{"formula": "Mg2NiSn2", "sg": "C2/m", "xc": "r2SCAN", "avg. Im ε_inter for λ from 800 to 2500 nm": 31}
{"formula": "ZrRuIn5", "sg": "P4/mmm, tetragonal", "xc": "r2SCAN", "avg. Im ε_inter for λ from 800 to 2500 nm": 22}
{"formula": "Sc4GeBiSe2", "sg": "P2/m", "xc": "r2SCAN", "avg. Im ε_inter for λ from 800 to 2500 nm": 8.1}
{"formula": "La2IrPt", "sg": "P21/m, monoclinic", "xc": "r2SCAN", "avg. Im ε_inter for λ from 800 to 2500 nm": 14}
{"formula": "Ag6InSb", "sg": "P4/mmm, tetragonal", "xc": "r2SCAN", "avg. Im ε_inter for λ from 800 to 2500 nm": 43}
{"formula": "Hf3RhPd2Ga3", "sg": "P-6", "xc": "r2SCAN", "avg. Im ε_inter for λ from 800 to 2500 nm": 20}
{"formula": "HfTi3Al2", "sg": "P-3m1, trigonal", "xc": "r2SCAN", "avg. Im ε_inter for λ from 800 to 2500 nm": 25}
{"formula": "ScNiSn2", "sg": "Cmcm, orthorhombic", "xc": "r2SCAN", "avg. Im ε_inter for λ from 800 to 2500 nm": 30}
{"formula": "MnCoRh4Ga2", "sg": "P4/mmm, tetragonal", "xc": "r2SCAN", "avg. Im ε_inter for λ from 800 to 2500 nm": 24}
{"formula": "Ni8Pd", "sg": "I4/mmm", "xc": "r2SCAN", "avg. Im ε_inter for λ from 800 to 2500 nm": 34}
{"formula": "ZrNb2C3", "sg": "Immm, orthorhombic", "xc": "r2SCAN", "avg. Im ε_inter for λ from 800 to 2500 nm": 19}
{"formula": "Ba3Ga2Ge3", "sg": "Cmcm, orthorhombic", "xc": "r2SCAN", "avg. Im ε_inter for λ from 800 to 2500 nm": 16}
{"formula": "MgZrZnGa", "sg": "Pmmm, orthorhombic", "xc": "r2SCAN", "avg. Im ε_inter for λ from 800 to 2500 nm": 21}
{"formula": "Hf3Bi2Te2", "sg": "C2/m, monoclinic", "xc": "r²SCAN+rVV10", "avg. Im ε_inter for λ from 800 to 2500 nm": 15}
{"formula": "PrNiP", "sg": "P63/mmc", "xc": "r2SCAN", "avg. Im ε_inter for λ from 800 to 2500 nm": 21}
{"formula": "Cu2Au5Zn5", "sg": "C2/m, monoclinic", "xc": "r2SCAN", "avg. Im ε_inter for λ from 800 to 2500 nm": 32}